Formula & Symmetry & Case & Theory & Remark & Result \\
\hline
Zn$_4$AgNi$_3$ & R$\bar{3}$m & - & r2SCAN & - & 450 nm reflectance 35 %; 550 nm reflectance 48 %; 633 nm reflectance 59 %; 650 nm reflectance 61 % \\
CH$_3$GeNO & Pnma & at a pressure of 6 GPa & rVV10 & doubtful & orientationally averaged effective hole mass (harmonic average) 1.983 m_0 \\
indium gallium zinc oxide & P2/m & Al-for-Ga substitution complexed with an In monovacancy, chemically ordered alloy & HSE06 & Al_Ga–v_In can rearrange into a lower defect & binding energy of the complex (energy released on pairing) for E$_F$ at midgap -0.02 eV; binding energy of the complex (energy released on pairing) for E$_F$ at the CBM -0.02 eV \\
Ga$_3$Se$_3$S & R$\bar{3}$m & - & LDA & without LO-TO splitting & ω$_{max}$(Γ) 300 cm-1 \\